First-principles data

Formula  Symmetry  System  experiment  Functional  Remark  Result
Ag₉In₄ in which copper replaces 7 of 36 silver atoms  -  -  -  DFT-r2SCAN  -  volume change on formation from the elements -6.86 %; formation enthalpy -0.0373 eV/atom; energy relative to the lowest-energy decomposition products 0.016 eV/atom
Pd6 Sc1 Tl1  P4/mmm  -  -  DFT-r2SCAN  -  energy above the convex hull 5 meV atom⁻¹; crystal binding energy relative to isolated atoms 4.39 eV/atom; electronic DOS g(E_F) 0.55 per eV per atom; bare electronic specific heat coefficient γ 10.32 mJ/(mol K²); ρ 11.41 g/cm3; E_form (SOC) -0.553 eV/atom
Ni1 Rb1 S3 V1  P2₁/m  -  -  DFT-r2SCAN  -  energy above the convex hull 50 meV atom⁻¹; crystal binding energy relative to isolated atoms 4.22 eV/atom; electronic DOS g(E_F) 0.58 per eV per atom; bare electronic specific heat coefficient γ 8.16 mJ/(mol K²); ρ 3.86 g/cm3
AuCu3-type NdPt₃  -  -  -  DFT-r2SCAN  4f levels left out  energy above the convex hull 77 meV atom⁻¹; electronic DOS g(E_F) 0.66 per eV per atom; bare electronic specific heat coefficient γ 6.20 mJ/(mol K²); ρ 16.65 g/cm3; E_form (SOC) -0.874 eV/atom
Hf1 Ni1 Si1  P6₃mc  -  -  DFT-r2SCAN  -  energy above the convex hull 48 meV atom⁻¹; crystal binding energy relative to isolated atoms 6.09 eV/atom; electronic DOS g(E_F) 0.20 per eV per atom; bare electronic specific heat coefficient γ 1.41 mJ/(mol K²); ρ 9.91 g/cm3; E_form (SOC) -0.864 eV/atom
shandite-type Rh₃In₂S₂  -  -  -  PBEsol+DMFT  -  coefficient of the T-linear term in the electronic heat capacity 8.120 mJ/(mol K²)
C14H8Li2O4  P21/c  -  -  r²SCAN+rVV10  -  heat capacity C_v at 50 K 45 J/(mol K); heat capacity C_v at 100 K 101 J/(mol K); heat capacity C_v at 200 K 196 J/(mol K); heat capacity C_v at 298 K 280 J/(mol K); heat capacity C_v at 600 K 459 J/(mol K); heat capacity C_v at 1000 K 566 J/(mol K)
Ca4 F2 Sb3 Sr2  I4/mmm  -  -  r²SCAN+rVV10  -  energy above the convex hull 57 meV atom⁻¹; crystal binding energy relative to isolated atoms 4.08 eV/atom; electronic DOS g(E_F) 0.45 per eV per atom; bare electronic specific heat coefficient γ 11.7 mJ/(mol K²); ρ 4.17 g/cm3; E_form (SOC) -1.993 eV/atom
Ag3 F6 I2 Mn1  C2/m  -  -  r²SCAN+U  -  energy above the convex hull 57 meV atom⁻¹; electronic DOS g(E_F) 0.38 per eV per atom; bare electronic specific heat coefficient γ 10.8 mJ/(mol K²); ρ 5.52 g/cm3; E_form (SOC) -1.521 eV/atom
Nb2 Pd1 S6  C2/m  -  -  r²SCAN+rVV10  -  energy above the convex hull 0.0 meV atom⁻¹; crystal binding energy relative to isolated atoms 5.02 eV/atom; electronic DOS g(E_F) 0.14 per eV per atom; bare electronic specific heat coefficient γ 3.06 mJ/(mol K²); ρ 4.60 g/cm3
Al1 Co1 Ru1 Y2  Imm2  -  -  DFT-r2SCAN  -  energy above the convex hull 37 meV atom⁻¹; crystal binding energy relative to isolated atoms 4.97 eV/atom; electronic DOS g(E_F) 0.51 per eV per atom; bare electronic specific heat coefficient γ 6.00 mJ/(mol K²); ρ 6.21 g/cm3
Fe13Ir3  P4/mmm  -  -  DFT-r2SCAN  -  energy above the convex hull 0.0 meV atom⁻¹; crystal binding energy relative to isolated atoms 5.26 eV/atom; electronic DOS g(E_F) 0.42 per eV per atom; bare electronic specific heat coefficient γ 15.7 mJ/(mol K²); ρ 10.85 g/cm3; E_form (SOC) -0.134 eV/atom
CsCl-type CsI  Pm-3m  at 2 GPa  CsI (B2, Pm-3m) at ambient pressure: heat capacity = 52.6 J/(mol K) (298.15 K), standard entropy = 123.1 J/(mol K) (298.15 K); CsI (CsCl type, Pm-3m) at ambient pressure: Grüneisen parameter = 1.94 (286 K, from expansion, bulk modulus and heat capacity, ultrasonic pulse); CsI (Pm-3m) at ambient pressure: linear thermal expansion coefficient = 48 10⁻⁶/K (300 K)  DFT-r2SCAN  -  average linear thermal expansion coefficient at 300 K 25.42 ppm/°C; Gruneisen gamma at 300 K 1.764; C_P(T = 300 K) 51.48 J/(mol K); third-law entropy at 298.15 K 112.20 J/(mol K)
Ni1 Ti12 Zn3  P4/mmm  -  -  DFT-r2SCAN  -  energy above the convex hull 65 meV atom⁻¹; crystal binding energy relative to isolated atoms 4.17 eV/atom; electronic DOS g(E_F) 0.98 per eV per atom; bare electronic specific heat coefficient γ 36.8 mJ/(mol K²); ρ 5.44 g/cm3
non-crystalline Zr–Hf–Ti–Lu–O (15.7 at.% Zr, 8.2 at.% Hf, 5.5 at.% Ti, 4.8 at.% Lu and 65.9 at.% O)  -  -  -  r²SCAN+rVV10  a learned potential made the glass  vibrational entropy (300 K) 2.35 k_B per atom; ZPE 68.1 meV atom⁻¹
Rb2 S1 Te1 Tl1  P2₁/m  -  -  r²SCAN+rVV10  -  energy above the convex hull 18 meV atom⁻¹; crystal binding energy relative to isolated atoms 2.85 eV/atom; electronic DOS g(E_F) 0.12 per eV per atom; bare electronic specific heat coefficient γ 1.40 mJ/(mol K²); ρ 4.96 g/cm3; E_form (SOC) -0.930 eV/atom